According to spin-polarised G0W0 from HSE06 (with r2SCAN+U's spin-orbit coupling added), orthorhombic FeZnO2 (No. 26) has a splitting of the conduction edge between the spins by G0W0 from HSE06 with spin-orbit coupling of 0.00 eV, a band gap by G0W0 from HSE06 with spin-orbit coupling of 1.37 eV and a margin from the conduction edge up to the lowest empty d level by G0W0 from HSE06 with spin-orbit coupling of 2.99 eV.